DFT results

Q: What does r²SCAN give for ZrIr3B4 (P6_3/m)?
A: The cell volume per atom is 11.0 A^3/atom.

Task: estimate the r²SCAN result for PdPt6Zn (P4/mmm).
Answer: dNN(Pt–Pt) 2.73 Å, minimum Pt–Zn interatomic distance 2.73 Å and minimum Pd–Pt interatomic distance 2.77 Å

Task: estimate the r2SCAN+rVV10 result for Cs2PbCl2F2 (I4/mmm).
Answer: zz component of the Cl electric-field-gradient tensor in its principal axis system 3.85 ×10²¹ V/m², ηQ(Cl) 0.00, magnitude of the Cl quadrupole coupling constant 7.61 MHz, frequency of the uppermost Cl NQR line 3.81 MHz, zz component of the F electric-field-gradient tensor in its principal axis system 4.75 ×10²¹ V/m² and ηQ(F) 0.13

Q: What does r2SCAN+rVV10 give for a CuAlSe2(110) (I-42d)/SiC(110) (F-43m) stack?
A: The interface separation energy is 1.55 J/m2, the shortest interfacial contact distance is 1.93 Å and the interface dipole is -0.402 eV.

Q: What does r2SCAN + spin-orbit coupling give for electrons in Ag3O (P-31m) (remark: The undoped crystal's own electrons and holes change the coefficient by 10 μV/K or more up to 10²⁰ per cm³ at 300 K, up to 10²¹ at 600 K and up to 10²¹ at 900 K, and the second set's often at heavier doping and lower temperature too. Those values hang on the overlap, and on giving electrons and holes the same relaxation time. r2SCAN can close a real gap. HSE06 gives these bands no gap)?
A: The Seebeck coefficient α for a doping density of 1e+18/cm³ at 600 K is -13 uV/K, the Seebeck coefficient α for a doping density of 1e+19/cm³ at 600 K is -13 uV/K, the Seebeck coefficient α for a doping density of 1e+20/cm³ at 600 K is -15 uV/K and the Seebeck coefficient α for a doping density of 1e+21/cm³ at 600 K is -28 uV/K.

Task: estimate the r²SCAN result for Au2InGa2 (P63/mmc).
Answer: electron-phonon coupling parameter λep 0.46, relative contribution of the three lowest phonon branches to λ 27 %, superconducting critical temperature Tc 0.40 K, superconducting critical temperature Tc (anisotropic calculation) 0.40 K, Tc (McMillan) 0.50 K and Tc^AD 0.51 K

Q: What does r2SCAN+rVV10 give for LiBaSbS3 (Pbam)?
A: The CBM effective mass is 0.50 m_e.

Task: estimate the r²SCAN result for RhPtZn (Cm).
Answer: average Bader charge of Rh -0.09 e, average Bader charge of Pt -0.49 e and average Bader charge of Zn 0.59 e

Q: What does r2SCAN+rVV10 give for SbAsS3 (Pnma)?
A: The magnetic moment is 0.00 Bohr magnetons per atom.

Q: What does r²SCAN give for a neutral N vacancy (next to 6 Cr) in Hf2ZrCr2N5 (R-3m) (40-atom cell, from the pure elements) (remark: doubtful: it includes the strain energy of another functional's geometry)?
A: The E_form is 2.44 eV.

Task: estimate the r²SCAN result for NiPbO3 (R-3) (remark: without LO-TO splitting).
Answer: top zone-centre optical mode 691 cm⁻¹

Task: estimate the r²SCAN result for Sc3CSb (Cmmm).
Answer: reflectance at a wavelength of 450 nm 39 %, reflectance at a wavelength of 550 nm 36 %, reflectance at a wavelength of 633 nm 40 % and reflectance at a wavelength of 650 nm 40 %

Q: What does r²SCAN give for V5Se2S6 (C2/m)?
A: The zz component of the Se electric-field-gradient tensor in its principal axis system is 3.09 ×10²¹ V/m² and the ηQ(Se) is 0.41.

Q: What does HSE06 give for Nb2GeAs3 (P-4m2)?
A: The electronic DOS in a window of about ±0.2 eV centered on the Fermi energy is 0.203 states/eV per atom, the G_Hill is 71.03 GPa, the E_VRH is 184.4 GPa, the second-order elastic constant C11 is 200.7 GPa, the second-order elastic constant C12 is 141.8 GPa and the second-order elastic constant C13 is 96.56 GPa.

Task: estimate the HSE06 result for ZrTiS4 (P2/m).
Answer: calculated minimum direct energy gap 1.30 eV and calculated electronic band gap Eg with SOC included 1.04 eV

Q: What does r²SCAN give for Ba2Pt4Ga3Sn (P-4m2)?
A: The minimum Pt–Ga interatomic distance is 2.58 Å, the minimum Pt–Sn interatomic distance is 2.68 Å and the minimum Ba–Pt interatomic distance is 3.38 Å.